DFT results

1. SrMg2Ni2 (space group I4/mmm): r2SCAN electrons per atom (filled shells, Ni 3d) 9.1, band centre from the Fermi level (filled shells, Ni 3d) -1.44 eV
2. tetragonal AuCoY2 (space group P4/mmm): r2SCAN magnetic moment 0.00 μB/atom
3. Sr3Mg2Bi4 (space group C2/m): r2SCAN+rVV10 absorption of a small sphere in water (400 to 700 nm) 6.3 μm²/μm³, absorption of a small sphere in water (700 to 1350 nm) 1.8 μm²/μm³
4. tetragonal SnVRh2(101) surface (space group I4/mmm), V termination above Rh and, on the other side, Rh termination above Sn: r2SCAN mean surface energy 1.96 J/m², mean tensile surface stress averaged over directions 0.0 N/m
5. RbSrFe2Br8 (space group P1): r2SCAN+U+rVV10 field gradient Vzz (Rb) 1.50 ×10²¹ V/m², field gradient's asymmetry (Rb) 0.87, quadrupole coupling size (Rb) 4.84 MHz, highest NQR line (Rb) 2.71 MHz, field gradient Vzz (Sr) 2.52 ×10²¹ V/m², field gradient's asymmetry (Sr) 0.95
6. trigonal Fr3AmP2O8 (space group P-3m1): r2SCAN field gradient Vzz (P) -1.93 ×10²¹ V/m², field gradient's asymmetry (P) 0.00
7. CaF2-type nickel disilicide, shear strain of +6.75% between the [110] and [001] directions: optB88-vdW (remark: without LO-TO splitting) highest zone-center phonon 324 cm-1
8. tetragonal RuNiSrP2 (space group I-4m2): r2SCAN shear modulus 39.3 GPa, Young's modulus 102 GPa, Poisson ratio 0.30, density 5.80 g/cm³, hydrostatic bulk modulus 86.3 GPa, universal anisotropy index 0.56
9. Ba6Sn2N (space group P21/c): HSE06 calculated least direct gap 0.42 eV, calculated band gap with spin-orbit coupling 0.36 eV
10. cubic SnTa(001) surface (space group P213), slab thickness = 13.5 Å: HSE03 density of states within about 0.2 eV of the Fermi level 0.387 states/eV per atom
11. trigonal In2Zn2SrBa (space group P-3m1): HSE12 lowest optical phonon at the zone centre (negative if imaginary) 59.33 cm⁻¹
12. lithium formate monohydrate (CH3LiO3): r2SCAN+rVV10 mean phonon frequency (Li) 442 cm-1, mean phonon frequency (H) 1669 cm-1, mean phonon frequency (C) 908 cm-1, mean phonon frequency (O) 438 cm-1